crystal & symmetry & case & functional & remark & result \\
\hline
C9H7FO4 & P-1 & - & r²SCAN+rVV10 & - & number of 2p electrons per fluorine atom in filled states 5.3; occupied F 2p band centre relative to the VBM -5.29 eV \\
C21H21ClSn & R3 & - & r²SCAN+rVV10 & - & energy above the convex hull 148 meV/atom; crystal binding energy relative to isolated atoms 4.95 eV atom⁻¹; mass density 1.53 g/cm³; ΔH$_f$ (incl. SOC) -0.047 eV atom⁻¹ \\
rhombohedral Al$_2$NP & R3m, No. 160 & - & rev-vdW-DF2 & - & Voigt–Reuss–Hill shear modulus 57.41 GPa; Young's modulus (Voigt–Reuss–Hill average) 146.7 GPa; C11 186.9 GPa; C12 61.94 GPa; C13 59.64 GPa; C33 266.6 GPa \\
orthorhombic In$_2$ZnMg$_8$ & Immm, No. 71 & - & DFT-r2SCAN & - & Re(ε) at 633 nm -31; imaginary dielectric function ε$_2$(633 nm) 34 \\
monoclinic calcium dialuminate & C2/c, No. 15 & evaluated at temperature T = 300 K & DFT-r2SCAN & - & a-axis lattice thermal conductivity of a single 100 nm grain 4.1 W/mK; lattice thermal conductivity along the b axis within a single 100 nm grain 3.8 W/mK; lattice thermal conductivity along the c axis within a single 100 nm grain 5.6 W/mK \\
monoclinic AlInO$_3$ & P2$_1$/m, No. 11 & - & DFT (LDA) & - & Θ$_D$ (elastic) 515.7 K \\
Si$_{0.82}$Na$_{0.1}$Zr$_{0.08}$O$_{1.85}$ glass & - & - & r²SCAN with HSE06's shift & a learned potential made the glass & calculated E$_g$ (Tauc) 5.510 eV; n at 633 nm 1.525 \\
Li7Cu & C2/m & - & DFT-HSE06 & doubtful: it includes the strain energy of another functional's geometry & total-energy difference E − E_Cmmm -4.34 meV/atom \\